formula & space group & theory & result \\
\hline
TiSiOF6 & P21/c & r2SCAN+rVV10 & cell volume (36 atoms) 456.8 Å³ \\
BaAg2GaAl & Imm2 & r²SCAN & unit cell volume 236.3 Å³; number of formula units Z 2 \\
ScTaFe2 & Fm-3m & r2SCAN+rVV10 & cell volume (16 atoms) 225.1 Å³ \\
Nb4W3Mo2 & P-3m1 & r²SCAN & cell volume V (Z = 1) 149.9 Å³ \\
Mn2NiPd & I4/mmm & r²SCAN & volume of the unit cell (8 atoms) 106.7 Å³; volume per atom 13.34 Å³ \\
Ca4AsSeSCl & I-4m2 & WC & unit cell volume (Z = 2) 391.1 Å³ \\
Ta4W2Mo3 & P-3m1 & r²SCAN & conventional cell volume (Z = 1) 149.9 Å³ \\
LiGeBO4 & I-4 & GGA-PBEsol & unit cell volume (Z = 2) 140.4 Å³; volume per atom 10.03 Å³ \\
Cs2PbF6 & P-31m & HSEsol & unit cell volume (9 atoms) 206.2 Å³ \\
CuCdSnO3 & P4mm & rev-vdW-DF2 & unit cell volume 161.5 Å³; number of atoms in the cell 12; volume per atom 13.46 Å³ \\
Pt4Zn3Al & Fmmm & r²SCAN & unit cell volume 453.8 Å³; number of atoms in the cell 32 \\
LaPdZnGa2 & F222 & r²SCAN & unit cell volume (20 atoms) 392.2 Å³; volume per atom 19.61 Å³ \\
Rh2NiPtGe2 & P-4m2 & optB86b-vdW & conventional cell volume 92.55 Å³; number of formula units Z 1 \\
Li2PtF6 (lithium hexafluoroplatinate(IV)) & P4_2/mnm & r2SCAN+rVV10 & unit cell volume (18 atoms) 191.2 Å³ \\
MgCu2-type BaRh2 & - & GGA-PBEsol & cell volume (24 atoms) 467.6 Å³ \\
Al5P3As2 & R3m & GFN1-xTB (tight binding) & unit cell volume (hexagonal axes, 30 atoms) 643.6 Å³; volume per atom 21.45 Å³ \\